First-principles data

## Mn2La2Si2C (#12)
DFT (r2SCAN) results
mass density: 5.75 g/cc
E_hull (compound itself excluded from the hull): 12 meV per atom
cohesion energy: 5.02 eV per atom
density of states at the Fermi level: 0.17 per eV per atom

## TlLi6Sb (#166)
DFT (r2SCAN) results
mass density: 4.28 g/cc
cohesion energy: 2.23 eV per atom
density of states at the Fermi level: 0.264 per eV per atom

## Pt4PbSb3 (Imm2)
DFT (r2SCAN) results
mass density: 13.23 g/cc
E_hull (compound itself excluded from the hull): 2 meV per atom
cohesion energy: 4.56 eV per atom
density of states at the Fermi level: 0.39 per eV per atom

## BaBC7 (#187)
DFT-PBEsol results
mass density: 3.34 g/cc
density of states at the Fermi level: 0.22 per eV per atom